Computed values

* TaW3 (R-3m): DFT-PBEsol density of electronic states g(E) within roughly 0.4 eV on either side of the Fermi level 0.396 states/eV per atom, maximum zone-centre vibrational frequency of the computational cell 205.6 1/cm
* AlNY3 (Pm-3m): DFT-HSE06 density of electronic states g(E) within roughly 0.4 eV on either side of the Fermi level 0.316 states/eV per atom
* C6Hf2Nb3Ta (P-3m1), neutral Ta_Hf defect, cell size N_atoms = 36: HSEsol density of electronic states g(E) within roughly 0.4 eV on either side of the Fermi level 0.264 states/eV per atom
* AlAu2CaGa (P4/nmm), neutral V_Ga defect, cell size N_atoms = 30: DFT-HSE06 density of electronic states g(E) within roughly 0.4 eV on either side of the Fermi level 0.366 states/eV per atom
* TiTa2Si6 (C222): DFT-PBEsol density of electronic states g(E) within roughly 0.4 eV on either side of the Fermi level 0.272 states/eV per atom
* NbS8Ti7 (P-6m2): MVS density of electronic states g(E) within roughly 0.4 eV on either side of the Fermi level 0.381 states/eV per atom
* NiAu2Zn (P4/mmm): v2-sregTM density of electronic states g(E) within roughly 0.4 eV on either side of the Fermi level 0.402 states/eV per atom
* N7Ti5Zr2 (I4/mmm), W_Ti defect (site 3 of 3), 20% W-doped: v2-sregTM density of electronic states g(E) within roughly 0.4 eV on either side of the Fermi level 0.453 states/eV per atom
* AgPd3Pt5 (Imm2): r²SCAN+SOC density of electronic states g(E) within roughly 0.4 eV on either side of the Fermi level 1.271 states/eV per atom
* L12 NbRu3, Ge_Nb defect, 25% Ge-doped: MVS density of electronic states g(E) within roughly 0.4 eV on either side of the Fermi level 1.066 states/eV per atom
* Au4Ga3La (P4/mmm), neutral Au_i defect, cell size N_atoms = 32: N12 density of electronic states g(E) within roughly 0.4 eV on either side of the Fermi level 0.438 states/eV per atom
* AuCuInNi (P4_222): r²SCAN-L density of electronic states g(E) within roughly 0.4 eV on either side of the Fermi level 0.418 states/eV per atom
* Al2Ba2CaPt7 (R-3m), neutral V_Al defect, cell size N_atoms = 48: DFT-HSE06 density of electronic states g(E) within roughly 0.4 eV on either side of the Fermi level 0.303 states/eV per atom
* Ti4WAl2C3 (R3m), neutral Ti vacancy (site 4 of 4), 40-atom cell: DFT-HSE06 density of electronic states g(E) within roughly 0.4 eV on either side of the Fermi level 0.287 states/eV per atom
* Co3Fe2Pd3 (P-1): HISS density of electronic states g(E) within roughly 0.4 eV on either side of the Fermi level 0.291 states/eV per atom, spin polarization near the Fermi level -28.61 %, highest spin magnetic moment among all atomic sites 3.250 Bohr magnetons
* Cu5Mn (Amm2): DFT (LDA) (remark: not the ground state) density of electronic states g(E) within roughly 0.4 eV on either side of the Fermi level 0.475 states/eV per atom, spin polarization near the Fermi level -30.83 %, highest spin magnetic moment among all atomic sites 3.416 Bohr magnetons
* TaW3SSe7 (Cm), neutral Se vacancy (site 3 of 7), 24-atom cell: rVV10 density of electronic states g(E) within roughly 0.4 eV on either side of the Fermi level 0.163 states/eV per atom
* AlCu6Ti (Pmm2): DFT-r2SCAN density of electronic states g(E) within roughly 0.4 eV on either side of the Fermi level 0.430 states/eV per atom
* CoCuAl6 (Pmmm), neutral Cu-on-Co antisite, 32-atom cell: r²SCAN+rVV10 density of electronic states g(E) within roughly 0.4 eV on either side of the Fermi level 0.409 states/eV per atom
* Au6Ba2Ge3 (P-62m): DFT-HSE06 density of electronic states g(E) within roughly 0.4 eV on either side of the Fermi level 0.344 states/eV per atom
* C6Nb2Si3W (P3m1), uniaxially strained by +2% along [1-100], zero transverse strain: DFT-HSE06 density of electronic states g(E) within roughly 0.4 eV on either side of the Fermi level 0.198 states/eV per atom
* B3C2ErGd (Amm2), 1:1 superlattice: mBEEF density of electronic states g(E) within roughly 0.4 eV on either side of the Fermi level 0.607 states/eV per atom, spin polarization near the Fermi level -56.00 %, highest spin magnetic moment among all atomic sites 6.919 Bohr magnetons
* CoIrNi2Sc4 (R-3m), Ti_Sc defect (8-fold site), substitution level 1/16: DFT-PBEsol density of electronic states g(E) within roughly 0.4 eV on either side of the Fermi level 0.654 states/eV per atom
* Ag5AuIn4Sb4 (P-1): DFT-PBEsol (remark: doubtful: the cells may differ in a second way, such as a distortion that only some of them made, so their differences needn't come from the stated change) density of electronic states g(E) within roughly 0.4 eV on either side of the Fermi level 0.345 states/eV per atom